Simulation summary

RbLiHgTe2 [I-4m2] by DFT-PBEsol => elastic Debye temperature 139.3 K
In4BiTe3 [I4/mmm] by RPA@r²SCAN => formation energy -0.28 eV/atom
Ti3AlC2 on Si(001) by DFT-r2SCAN => interface energy -0.56 J/m²
Nb2Se9 [P-1] by r²SCAN+rVV10 => electron density of states mass 2.8 m_e, effective density of conduction states at 300 K 1.2e+20 per cm³, distance to the next conduction band 0.00 eV, hole mass 3.9 m_e, hole density of states mass 4.7 m_e, effective density of valence states at 300 K 2.5e+20 per cm³